Calculated properties

ErPtAl (space group Pnma) was studied in r2SCAN, where its stiffness matrix element C44 equals 72.2 GPa, its stiffness matrix element C55 equals 21.6 GPa and its stiffness matrix element C66 equals 41.2 GPa.

Within r2SCAN, intermetallic CaLaNi2 (space group #38) is found to have a stiffness matrix element C11 of 76.4 GPa, a stiffness matrix element C12 of 38.2 GPa, a stiffness matrix element C13 of 35.1 GPa, a stiffness matrix element C22 of 71.5 GPa, a stiffness matrix element C23 of 32.9 GPa and a stiffness matrix element C33 of 51.9 GPa.

the chromium rhodium boride Cr2RhB2 (space group #71) was studied in r2SCAN, where its stiffness matrix element C44 equals 29.7 GPa, its stiffness matrix element C55 equals 163 GPa and its stiffness matrix element C66 equals 192 GPa.

Within r2SCAN, NbCo3Ga2 (space group P4/mmm) is found to have a stiffness matrix element C11 of 224 GPa, a stiffness matrix element C12 of 99.0 GPa, a stiffness matrix element C13 of 141 GPa, a stiffness matrix element C33 of 243 GPa, a stiffness matrix element C44 of 124 GPa and a stiffness matrix element C66 of 103 GPa.

Within r2SCAN, Y5SbP4 (space group R-3m) is found to have a stiffness matrix element C11 of 152 GPa, a stiffness matrix element C12 of 41.6 GPa, a stiffness matrix element C13 of 56.9 GPa, a stiffness matrix element C33 of 147 GPa, a stiffness matrix element C44 of 70.7 GPa and a stiffness matrix element C14 of 17.8 GPa.

Within r2SCAN+U, MnGa2MoO8 (space group Cmmm) is found to have a stiffness matrix element C44 of 99.0 GPa, a stiffness matrix element C55 of 126 GPa and a stiffness matrix element C66 of 37.8 GPa.

Within r2SCAN, intermetallic BaZn (space group #63) is found to have a stiffness matrix element C44 of 6.9 GPa, a stiffness matrix element C55 of 0.4 GPa and a stiffness matrix element C66 of 11.2 GPa.

Within r2SCAN+rVV10, K4HgP2 (space group R-3m) is found to have a stiffness matrix element C11 of 33.6 GPa, a stiffness matrix element C12 of 11.8 GPa, a stiffness matrix element C13 of 9.2 GPa, a stiffness matrix element C33 of 47.2 GPa, a stiffness matrix element C44 of 5.8 GPa and a stiffness matrix element C14 of -1.5 GPa.

MgSi (space group Cmcm) was studied in r2SCAN, where its stiffness matrix element C11 equals 99.6 GPa, its stiffness matrix element C12 equals 43.7 GPa, its stiffness matrix element C13 equals 39.3 GPa, its stiffness matrix element C22 equals 109 GPa, its stiffness matrix element C23 equals 43.7 GPa and its stiffness matrix element C33 equals 159 GPa.

Within r2SCAN+rVV10, the rubidium terbium cadmium telluride RbTbCdTe3 (space group #63) is found to have a stiffness matrix element C11 of 56.2 GPa, a stiffness matrix element C12 of 13.9 GPa, a stiffness matrix element C13 of 11.0 GPa, a stiffness matrix element C22 of 27.6 GPa, a stiffness matrix element C23 of 8.9 GPa and a stiffness matrix element C33 of 65.0 GPa.

Within r2SCAN, LaMgCu2Ge2 (space group P-3m1) is found to have a stiffness matrix element C11 of 189 GPa, a stiffness matrix element C12 of 57.0 GPa, a stiffness matrix element C13 of 47.7 GPa, a stiffness matrix element C33 of 135 GPa, a stiffness matrix element C44 of 51.1 GPa and a stiffness matrix element C14 of 19.9 GPa.

Within r2SCAN, α-Bi2B8O15 is found to have a stiffness matrix element C44 of 26.9 GPa, a stiffness matrix element C55 of 43.9 GPa, a stiffness matrix element C66 of 4.6 GPa, a stiffness matrix element C15 of -21.1 GPa, a stiffness matrix element C25 of 1.9 GPa and a stiffness matrix element C35 of -39.3 GPa.